[MACE-MPA-0 (machine-learned potential)] α-Ta₂C (P-3m1), +0.8% (11-20) biaxial strain: min. optical phonon freq. at Γ (imag. as negative) = 108.1 cm^-1
[r²SCAN] ZrAgSi₂O₇ (C2): slope of Eg versus pressure = 12.1 meV/GPa, computed band gap volume deformation potential = -1.85 eV, computed direct-gap volume deformation potential aV = -1.74 eV, normalized volume derivative of the magnetic moment, (V/M)(dM/dV) = -0.11, bulk modulus = 153 GPa
[HSE06, with r2SCAN's spin-orbit correction] LaAsP₄ (P2₁/m): computed absorber band gap in the cell = 0.61 eV
[r²SCAN] Ru₃CoY₂Si₄ (P-4m2): small-sphere absorption in water over the 400–700 nm range = 19 μm²/μm³, small-sphere absorption in water over the 700–1350 nm range = 7.6 μm²/μm³